ThNa2Te3 in C2/m, monoclinic was studied in r2SCAN+rVV10 shifted to the HSE06 gap, where its refractive index at 589 nm (perpendicular to the ab plane) equals 2.79, its refractive index at 589 nm (along b) equals 2.97 and its refractive index at 589 nm (along a) equals 2.99.
Within r2SCAN+U shifted to the HSE06 gap, MnFr3F6 in I4/mmm, tetragonal is found to have a refractive index at 589 nm (across c) of 1.59 and a refractive index at 589 nm (along c) of 1.55.